Within r2SCAN+U, FeMg₂F₆ [P4₂/mnm, #136] is found to have an isochoric heat capacity (50 K) of 21.6 J/(mol K), an isochoric heat capacity (100 K) of 75.6 J/(mol K), an isochoric heat capacity (200 K) of 152.1 J/(mol K), an isochoric heat capacity (298 K) of 185.4 J/(mol K), an isochoric heat capacity (600 K) of 213.3 J/(mol K) and an isochoric heat capacity (1000 K) of 220.5 J/(mol K). Within r²SCAN, Sm2Zr2O7 [Fd-3m] is found to have an isochoric heat capacity (50 K) of 43 J/(mol K), an isochoric heat capacity (100 K) of 101 J/(mol K), an isochoric heat capacity (200 K) of 179 J/(mol K), an isochoric heat capacity (298 K) of 219 J/(mol K), an isochoric heat capacity (600 K) of 257 J/(mol K) and an isochoric heat capacity (1000 K) of 268 J/(mol K). Experiment gives it a heat capacity of 224.33 J/(mol K) (298 K).